* tin lead oxide (SnPb2O4) (space group Pmc21): MACE-MPA-0 (machine-learned potential) unit-cell volume (28 atoms) 539.1 Å³, volume per atom 19.25 Å³
* Cs2ClBr (space group P4/mmm): PBE+D3(BJ) cell volume 150.4 Å³, number of formula units Z 1, volume per atom 37.60 Å³